Simulation summary

cubic TaMnCoGa intermetallic (F-43m) | r2SCAN | isochoric heat capacity (50 K): 14.8 J/(mol K) | isochoric heat capacity (100 K): 50.0 J/(mol K) | isochoric heat capacity (200 K): 82.0 J/(mol K) | isochoric heat capacity (298 K): 91.2 J/(mol K) | isochoric heat capacity (600 K): 97.6 J/(mol K) | isochoric heat capacity (1000 K): 98.8 J/(mol K)